crystal	symmetry	method	band gap by QSGW with the vertex [eV]	least direct gap by QSGW with the vertex [eV]
Rb2Pd3S4	Fmmm	QSGW with the vertex	2.43	2.55
Cd4Te2SeS	I-4	QSGW with the vertex	2.00	2.00
ordered AlSe0.5S0.5	P3m1	QSGW with the vertex	1.36	1.43
ordered Mg0.5Hg0.5Se	I-42d	QSGW with the vertex	2.26	2.26